VASP (PBEsol, Makov-Payne) predicts that fourfold vacancy beside Sr in HfO2 at Δμ(O) = −1.9 eV has a thermal ionisation energy of the first trapped electron of 1.23 eV.